| compound | symmetry | case | method | remark | result | lab value |
|---|---|---|---|---|---|---|
| TeO2 | C2/c | Cr on Te's site, in the growth that favours it most | r2SCAN+rVV10 with HSE06 band edges | - | formation energy at the VBM for charge state -4 15.17 eV | - |
| P42/mnm TaO2(110) on F-43m BAs(111)B, fit 2 | - | - | r2SCAN+rVV10 | - | minimum distance across the interface d_min 2.14 Å; interface dipole -0.678 eV | - |
| Ba2CaO6Te(110) surface | No. 225 | 11.8 Å slab | HISS+SOC | - | surface ionization potential (IP) 6.95 eV | - |
| Cu3GaIn2Se6 | No. 5 | - | r2SCAN | - | average Bader charge of Cu 0.42 e; average Bader charge of In 1.11 e; average Bader charge of Ga 1.05 e; average Bader charge of Se -0.75 e | - |
| Te52S28Ge20 glass | - | - | r2SCAN+rVV10 | a learned potential made the glass; this method failed its lab check; its conductivities tend to be low | Allen–Feldman thermal conductivity κAF at T = 100 K 0.118 W/(m K); Allen–Feldman thermal conductivity κAF at T = 150 K 0.124 W/(m K); Allen–Feldman thermal conductivity κAF at T = 200 K 0.127 W/(m K); Allen–Feldman thermal conductivity κAF at T = 250 K 0.128 W/(m K); Allen–Feldman thermal conductivity κAF at T = 400 K 0.130 W/(m K); Allen–Feldman thermal conductivity κAF at T = 500 K 0.131 W/(m K) | - |
| GeHfNi2 | No. 194 | - | r2SCAN | - | 400–700 nm absorption cross section per volume of a sphere in water in the small-particle limit 13 μm²/μm³; 700–1350 nm absorption cross section per volume of a sphere in water in the small-particle limit 5.9 μm²/μm³ | - |
| N18.18O45.45Si36.36 glass | - | point defect Bi_Si, mean of the individual site values | HSE06 | this method missed its lab check in oxides; a learned potential made the glass; HSE06 spreads holes too much in silica | vertical trap level above the valence band edge for q = +1 → 0 3.58 eV; energy separation from the vertical +1 → 0 level up to the conduction band edge 1.90 eV; vertical trap level above the valence band edge for q = 0 → -1 2.91 eV; energy separation from the vertical 0 → -1 level up to the conduction band edge 2.68 eV; vertical trap level above the valence band edge for q = -2 → -1 3.52 eV; energy separation from the vertical -2 → -1 level up to the conduction band edge 1.88 eV | - |
| Mg2Si2AsP3 | C2 | O on P's site, site 2b at 0 0.72 0.5 | r2SCAN with HSE06 band edges | - | ZPL position for hole capture by a center of charge 0 1.12 eV; reorganisation energy λ for hole capture by a centre of charge 0 0.45 eV; average phonon energy for hole capture in charge state 0 31 meV; lower limit of the Huang-Rhys parameter for hole capture at q = 0 14.5; classical activation energy for non-radiative capture of a hole by the defect with charge 0 0.25 eV; emission maximum assuming radiative hole capture by a center of charge 0 0.67 eV | - |
| UIBr2 | Cmcm | - | r2SCAN+rVV10 | - | modulus of the U atomic spin moment with SO coupling 2.69 Bohr magnetons; net spin magnetisation including spin-orbit coupling 2.90 μB per formula unit | - |
| Cd4MgTe5 | No. 160 | +1.5% uniaxial strain parallel to [1-100] | SG4 | - | strain energy per atom 0.821 meV per atom; uniaxial stress (+ tensile, − compressive) 0.566 GPa | - |
| ilmenite cadmium metastannate | - | uniaxial ε_[1-100] = +2.4%, ε⊥ = 0 | HSE06 | - | computed electronic band gap 2.65 eV | unstrained CdSnO3 (ilmenite, R-3): band gap = 3.07 eV |
| Sb3ScSe2Te4 | No. 6 | - | optB88-vdW | - | computed electronic band gap 0.55 eV | - |
| Cl6DyNa3 | No. 14 | point defect Na_i, at the chemical potential limit most favorable to the defect | r2SCAN+rVV10 with HSE06 band edges | further charges may be stable | formation energy with the Fermi level at midgap -0.51 eV | - |
| tetragonal AuBr3Cs perovskite | - | cell and ions relaxed in r2SCAN+rVV10 | r2SCANh | - | computed direct gap Eg^dir 0.79 eV | optical gap = 1.6 eV (distorted perovskite, optical reflectivity) |
| NaNiPaSe3 | No. 63 | - | r2SCAN+SOC | - | magnitude of the valence-band spin splitting 0.00 meV; valence-band spin-splitting strength αv 0.00 eV Å; conduction-band spin splitting Δc 0.00 meV; conduction band spin splitting parameter αc 0.00 eV Å | - |
| Bi2F2O9Rb2Se3 | No. 8 | point defect Sn_Bi, 2a (0.71, 0, 0.18), allowed μi giving the lowest defect ΔHf | r2SCAN with HSE06 band edges | - | formation energy at the VBM for charge state +1 -1.36 eV; formation energy at the VBM for charge state 0 1.75 eV; formation energy at the VBM for charge state -1 3.68 eV | - |
| Ga2RaTe4 | No. 97 | - | r2SCAN+rVV10 shifted to the HSE06 gap | - | real part of the refractive index at 589 nm with the electric field perpendicular to c 2.96; real part of the refractive index for E ∥ c at 589 nm 3.29 | - |
| Ag2Cs3F9K | No. 164 | - | r2SCAN | - | electron DOS effective mass 8.6 m_e; effective conduction band density of states (300 K) 6.3e+20 cm^-3; spacing of the two lowest conduction bands in the spin channel of the CBM 0.01 eV; valence-band hole effective mass 5.7 m_e; density of states effective mass of holes 7.4 m_e; NV (300 K) 5e+20 cm^-3 | - |
| MnNb3O6(11-1) surface | No. 12 | terminated by 2 O, with O beneath | r2SCAN | - | out-of-plane displacement of outer oxygen atoms (positive away from the slab centre) -0.11 Å | - |
| Re2V13(104) surface | No. 2 | - | r2SCAN | - | surface energy per unit area 2.86 J m-2 | - |
| Se7TeZn8 | No. 216 | point defect F_Se, Wyckoff position 24g (0.5, 0.25, 0.25) | r2SCAN with HSE06 band edges | - | charge-state transition level (1+/1-) referenced to the VBM 1.67 eV; charge-state transition level (1+/1-) under the CBM 0.45 eV | - |
| LiPbLuSe3 | C2/m | - | r2SCAN | - | ΔE_hull 50 meV per atom; cohesive energy 4.16 eV atom⁻¹; density 7.03 g/cm3; formation energy E_f calculated with spin–orbit coupling (SOC) -1.404 eV atom⁻¹ | - |
| V3Mn4Co | P4/mmm | - | r2SCAN | - | reflectance (λ = 450 nm) 52 %; reflectance (λ = 550 nm) 49 %; reflectance (λ = 633 nm) 48 %; reflectance (λ = 650 nm) 48 % | - |
| Cd2Hg3Te5 | No. 8 | neutral point defect Cd_Hg (site 2 of 2), vs. pure elements, 30 atoms/cell | r2SCAN | - | E_form -0.75 eV | - |
| AsSb3Se6 | No. 11 | - | r2SCAN+rVV10 | elastically unstable | elastic constant C11 38.0 GPa; elastic constant C12 17.3 GPa; elastic constant C13 17.7 GPa; elastic constant C22 77.8 GPa; elastic constant C23 14.1 GPa; elastic constant C33 27.8 GPa | - |
| AgAuPd | No. 107 | - | SevenNet-l3i5 (machine-learned potential) | - | bulk modulus K 129 GPa | - |
| C18H12Dy2O14 | P-1 | - | r2SCAN+rVV10 | - | elastic constant C44 9.8 GPa; elastic constant C55 14.7 GPa; elastic constant C66 22.8 GPa; elastic constant C14 5.9 GPa; elastic constant C15 -6.9 GPa; elastic constant C16 -14.6 GPa | - |
| rhombohedral LaAlO3(01-12)/orthorhombic Ba3GeO(010) | - | - | r2SCAN+rVV10 | - | minimum distance across the interface d_min 1.82 Å | - |
| Ag4GeS8TiZn2 | No. 5 | - | PBEsol | - | mean atomic volume 21.0 Å3/atom | - |
| Mo1.5V1.5Ge | No. 223 | random mixed crystal | r2SCAN | - | alloy mixing energy E_mix -66.5 meV per atom; enthalpic interaction parameter -0.355 eV per shared site; net spin magnetization 0.00 μ_B/atom; density 8.62 g/cm3; departure of the cell volume from Vegard's law (positive if larger) -0.1 % | - |
| As2Ba4I | No. 166 | - | r2SCAN+rVV10 | - | minimum Ba–As interatomic distance 3.24 Å; minimum Ba–I interatomic distance 3.68 Å | - |
| Ru5SiV4 | No. 123 | - | r2SCAN | - | reflectance (λ = 450 nm) 61 %; reflectance (λ = 550 nm) 58 %; reflectance (λ = 633 nm) 57 %; reflectance (λ = 650 nm) 57 % | - |